DFT results

According to HSE06, BaSrZr2SeS5 in Pmc2_1, orthorhombic has a cell volume of 497.2 Å³ and a number of atoms in the cell of 20.

At the MACE-MPA-0+D3(BJ) (machine-learned potential) level, Ga2TeSe in P6_3mc, hexagonal shows a cell volume of 216.8 Å³ and a number of formula units Z of 2.